K₂SrNpS₄ (P2/m) by r2SCAN+rVV10 => average volume per atom 27.5 Å3/atom
MnFe₂IrO₆ (Ibca) by r2SCAN+U => average volume per atom 10.7 Å3/atom
Cu3Sb (Fm-3m) by r²SCAN => average volume per atom 14.7 Å3/atom
Ra₃Ac(BO₃)₃ (R3̄) by r²SCAN => average volume per atom 16.3 Å3/atom